Simulation summary

hybrid DFT (HSE06) gives triclinic TcH$_3$C$_2$O$_2$Cl$_2$ [#2] an electronic permittivity of 3.45, a refractive index of 1.86, a birefringence of 0.256, a reflectance below the gap of 0.090 and an electronic polarisability of 14.4 Å³ per formula unit. r2SCAN and PBEsol+U predicts that orthorhombic BiIn$_2$IrO$_8$ [#65] has an electronic permittivity of 9.08, an ionic permittivity of 11.4, a refractive index of 3.01, a birefringence of 0.890, a reflectance below the gap of 0.252 and an electronic polarisability of 26.5 Å³ per formula unit.